Task: estimate the hybrid DFT (HSE06) result for In₂USnO₈ (space group Cmmm).
Answer: calculated band gap 3.58 eV

Task: estimate the r2SCAN+rVV10 result for Tl₂ZrCl₅F (space group I4mm).
Answer: field gradient Vzz (Tl) 3.70 ×10²¹ V/m², field gradient's asymmetry (Tl) 0.04, field gradient Vzz (Zr) -9.20 ×10²¹ V/m², field gradient's asymmetry (Zr) 0.00, quadrupole coupling size (Zr) 39.1 MHz and highest NQR line (Zr) 11.7 MHz

Q: What does DFT (r2SCAN) give for V3MnFe (space group C2/m)?
A: The mean Bader basin volume (V) is 11.0 Å³, the mean Bader basin volume (Mn) is 14.1 Å³ and the mean Bader basin volume (Fe) is 14.2 Å³.

Q: What does GFN1-xTB (tight binding) give for Ge₃Si₆C (space group Cm) (-3% uniaxial strain along [001])?
A: The energy relative to the unstrained cell is 8.618 meV/atom and the uniaxial stress, positive in tension is -4.453 GPa.

Q: What does DFT (r2SCAN) give for Ti₄Au₃Al₂ (space group C2/m)?
A: The bulk modulus is 128 GPa.

Q: What does DFT (r2SCAN) give for La6Au3N2 (space group I4/mmm)?
A: The calculated band gap is 0.00 eV.

Q: What does r2SCAN+rVV10 give for La₄PtPSe₂ (space group P2/m)?
A: The elastic constant (C44) is 41.6 GPa, the elastic constant (C55) is 28.6 GPa, the elastic constant (C66) is 32.1 GPa, the elastic constant (C15) is 5.8 GPa, the elastic constant (C25) is 6.7 GPa and the elastic constant (C35) is 6.6 GPa.

Q: What does r2SCAN+rVV10 give for a random alloy of Cu0.1Ag0.9InTe2 (space group I-42d)?
A: The energy of formation is -0.32 eV/atom.

Task: estimate the hybrid DFT (HSE06) result for Cu₂PuS₃ (space group P2₁/m).
Answer: calculated band gap 0.20 eV

Q: What does hybrid DFT (HSE06) give for a substitutional hafnium impurity at the indium site paired with a substitutional hafnium impurity at the indium site in InGaZnO₄ (space group P2/m) (an ordered alloy)?
A: The net spin moment (charge +2) is 0 μB.

Q: What does r2SCAN+rVV10 give for BaPdPtBi₂ (space group P2₁/m)?
A: The interband ε2 (3 eV) is 11 and the interband ε2 (5 eV) is 7.8.

Task: estimate the hybrid DFT (HSE06) result for NaCoIO6 (space group P312).
Answer: calculated band gap 2.95 eV

Task: estimate the r2SCAN+rVV10 result for magnesium oxide (100) [Fm3̄m] with a strontium(0001) [P6₃/mmc] overlayer.
Answer: shortest distance across 3.06 Å

Task: estimate the hybrid DFT (HSE06) result for a neutral platinum-on-cobalt antisite defect in TiCoPtAl (space group R3m) (32-atom cell).
Answer: calculated gap between filled and empty levels 0.000 eV

Q: What does r2SCAN+U give for Ba₂CaCu₂HgO₆ (Hg1212)?
A: The field gradient Vzz (Ba) is 4.92 ×10²¹ V/m², the field gradient's asymmetry (Ba) is 0.00, the quadrupole coupling size (Ba) is 28.1 MHz, the highest NQR line (Ba) is 14.0 MHz, the field gradient Vzz (Ca) is -1.12 ×10²¹ V/m² and the field gradient's asymmetry (Ca) is 0.00.

Task: estimate the MS0 result for Rb₂ThCl₄IBr (space group Cm).
Answer: energy of formation -2.11 eV/atom